DFT results

crystal, symmetry, functional, result
rhombohedral BaSrPtZn, No. 160, r2SCAN+rVV10, 5p orbital population per Ba atom (occupied states) 6.0; Ba 5p-band center vs. EF (occupied states) -14.28 eV; 5d orbital population per Pt atom (occupied states) 9.5; Pt 5d-band center vs. EF (occupied states) -3.17 eV; 3d orbital population per Zn atom (occupied states) 10; Zn 3d-band center vs. EF (occupied states) -7.53 eV
tetragonal BaGaAsF, No. 129, r²SCAN, 5p orbital population per Ba atom (occupied states) 5.9; Ba 5p-band center vs. EF (occupied states) -14.52 eV; 4s orbital population per Ga atom (occupied states) 1.4; Ga 4s-band center vs. EF (occupied states) -6.10 eV; 4p orbital population per Ga atom (occupied states) 1.6; Ga 4p-band center vs. EF (occupied states) -4.29 eV
monoclinic V6Ga7, No. 8, r²SCAN, 3d orbital population per V atom (occupied states) 4.0; V 3d-band center vs. EF (occupied states) -1.71 eV; 4s orbital population per Ga atom (occupied states) 1.1; Ga 4s-band center vs. EF (occupied states) -6.69 eV; 4p orbital population per Ga atom (occupied states) 2.2; Ga 4p-band center vs. EF (occupied states) -3.84 eV
rhombohedral LaInBr4, No. 166, r2SCAN+rVV10, 4p orbital population per Br atom (occupied states) 5.4; barycentre of the filled part of the Br 4p band referenced to the valence band edge Ev -2.45 eV
tetragonal LaIrCuGa2, No. 129, r²SCAN, 3d orbital population per Cu atom (occupied states) 9.7; Cu 3d-band center vs. EF (occupied states) -3.30 eV; 4s orbital population per Ga atom (occupied states) 1.2; Ga 4s-band center vs. EF (occupied states) -6.59 eV; 4p orbital population per Ga atom (occupied states) 2.3; Ga 4p-band center vs. EF (occupied states) -2.89 eV
hexagonal Ti4ZnSnN2, No. 187, r²SCAN, 3d orbital population per Ti atom (occupied states) 2.8; Ti 3d-band center vs. EF (occupied states) -2.54 eV; 3d orbital population per Zn atom (occupied states) 9.9; Zn 3d-band center vs. EF (occupied states) -6.96 eV; 5s orbital population per Sn atom (occupied states) 1.4; Sn 5s-band center vs. EF (occupied states) -8.22 eV
KLu(SO4)2, R-3, r²SCAN, 3p orbital population per K atom (occupied states) 6.0; barycentre of the filled part of the K 3p band referenced to the valence band edge Ev -10.72 eV; 5d orbital population per Lu atom (occupied states) 1.1; barycentre of the filled part of the Lu 5d band referenced to the valence band edge Ev -4.17 eV; 4f orbital population per Lu atom (occupied states) 14; barycentre of the filled part of the Lu 4f band referenced to the valence band edge Ev -1.80 eV
rhombohedral LaZrAs2, No. 166, r²SCAN, 5d orbital population per La atom (occupied states) 2.1; 4f orbital population per La atom (occupied states) 0.2; La 4f-band center vs. EF (occupied states) -1.96 eV; 4d orbital population per Zr atom (occupied states) 2.8; Zr 4d-band center vs. EF (occupied states) -2.95 eV; 4s orbital population per As atom (occupied states) 1.5
tetragonal La2RuOsP2O2, No. 115, r²SCAN, 5d orbital population per La atom (occupied states) 1.4; La 5d-band center vs. EF (occupied states) -4.00 eV; 4f orbital population per La atom (occupied states) 0.2; La 4f-band center vs. EF (occupied states) -3.13 eV; 4d orbital population per Ru atom (occupied states) 7.5; Ru 4d-band center vs. EF (occupied states) -2.64 eV
tetragonal Ba2Pt3AgSb4, No. 115, r2SCAN+rVV10, 5s orbital population per Sb atom (occupied states) 1.7; Sb 5s-band center vs. EF (occupied states) -9.63 eV; 5p orbital population per Sb atom (occupied states) 3.7; Sb 5p-band center vs. EF (occupied states) -3.41 eV
triclinic Rb2LaHgF8, No. 2, r²SCAN, 5d orbital population per Hg atom (occupied states) 9.5; barycentre of the filled part of the Hg 5d band referenced to the valence band edge Ev -4.83 eV; 2p orbital population per F atom (occupied states) 5.6; barycentre of the filled part of the F 2p band referenced to the valence band edge Ev -1.55 eV
orthorhombic La3Cu9Zn2, No. 71, r²SCAN, 3d orbital population per Zn atom (occupied states) 10; Zn 3d-band center vs. EF (occupied states) -7.50 eV
tetragonal V2AuGa, No. 129, r²SCAN, 4p orbital population per Ga atom (occupied states) 2.5; Ga 4p-band center vs. EF (occupied states) -3.09 eV
triclinic C13H8BrNO3S, No. 2, r2SCAN+rVV10, 2p orbital population per C atom (occupied states) 2.7; barycentre of the filled part of the C 2p band referenced to the valence band edge Ev -4.72 eV; 1s orbital population per H atom (occupied states) 0.7; barycentre of the filled part of the H 1s band referenced to the valence band edge Ev -5.85 eV; 2p orbital population per O atom (occupied states) 4.4; barycentre of the filled part of the O 2p band referenced to the valence band edge Ev -3.36 eV
triclinic C9H20ClO3PV, No. 2, r2SCAN+rVV10, 3p orbital population per P atom (occupied states) 1.8; barycentre of the filled part of the P 3p band referenced to the valence band edge Ev -6.14 eV; 2p orbital population per O atom (occupied states) 4.7; barycentre of the filled part of the O 2p band referenced to the valence band edge Ev -4.35 eV; 3p orbital population per Cl atom (occupied states) 5.6; barycentre of the filled part of the Cl 3p band referenced to the valence band edge Ev -2.61 eV
monoclinic Rb3Sr2US6, No. 12, r2SCAN+rVV10, 4p orbital population per Rb atom (occupied states) 6.0; barycentre of the filled part of the Rb 4p band referenced to the valence band edge Ev -10.49 eV; 6d orbital population per U atom (occupied states) 2.7; 5f orbital population per U atom (occupied states) 2.8; barycentre of the filled part of the U 5f band referenced to the valence band edge Ev -0.81 eV; 3p orbital population per S atom (occupied states) 5.0